Simulation summary

Formula & Space group & Case & Method & Isomer shift against NpAl2 (Np) [mm/s] \\
\hline
Cd2PdNpO6 & C2/m & 237Np Mössbauer spectrum & DFT-r2SCAN & -57 \\
monoclinic Ca1 Np1 Pd1 Se3 & P2$_{1}$/m & neptunium-237 Mössbauer spectra & DFT-r2SCAN & 15 \\
rhombohedral Br6 Hg1 Np1 Tl2 & R3 & neptunium-237 Mössbauer spectra & DFT-r2SCAN & -2 \\
NaBaNpBr6 & P-31c & 237Np Mössbauer spectrum & DFT-r2SCAN & 29 \\
monoclinic I2 Np1 O8 & P2$_{1}$/c & neptunium-237 Mössbauer spectra & r²SCAN+rVV10 & -46 \\
monoclinic Ba1 K2 Np1 Se4 & P2/m & neptunium-237 Mössbauer spectra & r²SCAN+rVV10 & 2 \\
monoclinic dicesium neptunyl tetrachloride & C2/m & neptunium-237 Mössbauer spectra & DFT-r2SCAN & -45 \\
monoclinic Np1 Rb3 S4 & P2/c & neptunium-237 Mössbauer spectra & r²SCAN+rVV10 & -20 \\